DFT results

- C8H9F8N4NiSb (space group P4/nmm, no. 129): r²SCAN+rVV10 modulus of the antimony nuclear quadrupole coupling e²Qq/h 54.5 MHz, highest zero-field quadrupole resonance frequency of the Sb nuclei 16.4 MHz, Vzz(C) 3.10 ×10²¹ V/m², EFG asymmetry parameter η at the C site 0.88, Vzz(N) -7.28 ×10²¹ V/m², EFG asymmetry parameter η at the N site 0.44
- Ca2MgPt4Ge3 (space group P-4m2, no. 115): r2SCAN meta-GGA modulus of the magnesium nuclear quadrupole coupling e²Qq/h 0.341 MHz, highest zero-field quadrupole resonance frequency of the Mg nuclei 0.102 MHz
- Ba6Bi4O (space group P4/mnc, no. 128): r²SCAN+rVV10 modulus of the oxygen nuclear quadrupole coupling e²Qq/h 2.78 MHz, highest zero-field quadrupole resonance frequency of the O nuclei 0.833 MHz
- Nb3SI4Cl3 (space group P3m1): r²SCAN+rVV10 modulus of the sulfur nuclear quadrupole coupling e²Qq/h 4.74 MHz, highest zero-field quadrupole resonance frequency of the S nuclei 2.37 MHz, Vzz(Cl) -5.76 ×10²¹ V/m², EFG asymmetry parameter η at the Cl site 0.16, modulus of the chlorine nuclear quadrupole coupling e²Qq/h 11.4 MHz, highest zero-field quadrupole resonance frequency of the Cl nuclei 5.72 MHz
- Ca2Rh5AlB2 (space group P4/mbm, no. 127): r2SCAN meta-GGA modulus of the aluminum nuclear quadrupole coupling e²Qq/h 4.75 MHz, highest zero-field quadrupole resonance frequency of the Al nuclei 1.43 MHz, Vzz(B) -0.19 ×10²¹ V/m², EFG asymmetry parameter η at the B site 0.69, modulus of the boron nuclear quadrupole coupling e²Qq/h 0.184 MHz, highest zero-field quadrupole resonance frequency of the B nuclei 0.099 MHz
- RbLiBeTe2 (space group I-4m2): r²SCAN+rVV10 modulus of the lithium nuclear quadrupole coupling e²Qq/h 0.031 MHz, highest zero-field quadrupole resonance frequency of the Li nuclei 0.015 MHz, Vzz(Be) 0.07 ×10²¹ V/m², EFG asymmetry parameter η at the Be site 0.00, modulus of the beryllium nuclear quadrupole coupling e²Qq/h 0.090 MHz, highest zero-field quadrupole resonance frequency of the Be nuclei 0.045 MHz
- Li3Ca2TaO6 (space group C2/m): r2SCAN meta-GGA modulus of the tantalum nuclear quadrupole coupling e²Qq/h 307 MHz, highest zero-field quadrupole resonance frequency of the Ta nuclei 60.7 MHz
- Mg9InBi2 (space group P4/mmm, no. 123): r2SCAN meta-GGA modulus of the bismuth nuclear quadrupole coupling e²Qq/h 20.4 MHz, highest zero-field quadrupole resonance frequency of the Bi nuclei 3.41 MHz
- BaSrRhCu (space group R3m, no. 160): r²SCAN+rVV10 modulus of the copper nuclear quadrupole coupling e²Qq/h 22.6 MHz, highest zero-field quadrupole resonance frequency of the Cu nuclei 11.3 MHz
- Sr2InTeO6 (space group P21/c, no. 14): r2SCAN meta-GGA modulus of the indium nuclear quadrupole coupling e²Qq/h 19.8 MHz, highest zero-field quadrupole resonance frequency of the In nuclei 3.27 MHz, Vzz(Te) -0.65 ×10²¹ V/m², EFG asymmetry parameter η at the Te site 0.76
- CsNaGeF6 (space group Pbcm, no. 57): r2SCAN meta-GGA modulus of the sodium nuclear quadrupole coupling e²Qq/h 0.808 MHz, highest zero-field quadrupole resonance frequency of the Na nuclei 0.460 MHz, Vzz(Ge) -1.66 ×10²¹ V/m², EFG asymmetry parameter η at the Ge site 0.57, modulus of the germanium nuclear quadrupole coupling e²Qq/h 7.85 MHz, highest zero-field quadrupole resonance frequency of the Ge nuclei 1.27 MHz
- VNi2Cu (space group P4/mmm): r2SCAN meta-GGA modulus of the nickel nuclear quadrupole coupling e²Qq/h 3.91 MHz, highest zero-field quadrupole resonance frequency of the Ni nuclei 1.95 MHz, Vzz(Cu) 1.04 ×10²¹ V/m², EFG asymmetry parameter η at the Cu site 0.00, modulus of the copper nuclear quadrupole coupling e²Qq/h 5.54 MHz, highest zero-field quadrupole resonance frequency of the Cu nuclei 2.77 MHz